With r2SCAN+rVV10, we obtain for PbPu2Cl8 [C2/m] a magnetic moment per atom of 0.0 Bohr magnetons per atom.
Calculations on NaAmP2S6 [P-1] with r2SCAN yield a magnetic moment per atom of 0.6 Bohr magnetons per atom.
Calculations on tetragonal TiNi14Ga intermetallic [P4/mmm, tetragonal] with r2SCAN yield a magnetic moment per atom of 0.5 Bohr magnetons per atom.
Calculations on MnCo8 [I4/mmm] with vdW-DF2 yield a magnetic moment per atom of 1.7 Bohr magnetons per atom.
When LiMnCrF6 (phase not stated) is measured, the saturation moment per atom is 0.456 μB (4.2 K). Calculations on LiMnCrF6 [P-31c] with r2SCAN+U yield a magnetic moment per atom of 0.9 Bohr magnetons per atom.
With r2SCAN+U, we obtain for monoclinic FePO4·2H2O [P2_1/c, monoclinic] a magnetic moment per atom of 0.0 Bohr magnetons per atom.
With r2SCAN, we obtain for orthorhombic ZrTi2Nb intermetallic [Pmma, orthorhombic] a magnetic moment per atom of 0.0 Bohr magnetons per atom.
Calculations on rhombohedral ZrMnZn3Cu intermetallic [R3m, rhombohedral] with PBEsol yield a magnetic moment per atom of 0.3 Bohr magnetons per atom.
With r2SCAN, we obtain for orthorhombic TaCoNiPt intermetallic [Pmmm, orthorhombic] a magnetic moment per atom of 0.0 Bohr magnetons per atom.
With r2SCAN, we obtain for K2CaRhO4 [P2/m] a magnetic moment per atom of 0.1 Bohr magnetons per atom.
Calculations on rock-salt LuTe [Fm-3m] with r2SCAN+rVV10 yield a magnetic moment per atom of 0.0 Bohr magnetons per atom.
With optB88-vdW, we obtain for NiC2N2S2 [C2/m] a magnetic moment per atom of 0.3 Bohr magnetons per atom.